Computed values

Crystal	Symmetry	Functional	Plasma frequency [eV]	Rms Fermi velocity [×10⁵ m/s]	Resistivity times mean free path [×10⁻¹⁶ Ω m²]	Lowest plasma frequency [eV]	Highest plasma frequency [eV]	Resistivity times mean free path along best axis [×10⁻¹⁶ Ω m²]
CaZnGa	C2/m	r²SCAN	4.29	6.19	17.9	3.55	4.75	15.1
LaPd2Al8	C2/m	r²SCAN	4.02	7.71	24.8	3.69	4.28	22.5